Simulation summary

crystal, space group, method, result
MgSiS3, C2/c, MACE-MPA-0 (machine-learned potential), mean atomic volume 20.3 Å³ per atom
BaSrCu3CmO7, Pmm2, r2SCAN+U, barium 5d density of states at the Fermi energy per eV per barium atom 0.020; strontium 4d density of states at the Fermi energy per eV per strontium atom 0.019; copper 3d density of states at the Fermi energy per eV per copper atom 0.11; Cm-6d N(EF) in states per eV per Cm atom 0.009; Cm-5f N(EF) in states per eV per Cm atom 0.86; oxygen 2p density of states at the Fermi energy per eV per oxygen atom 0.18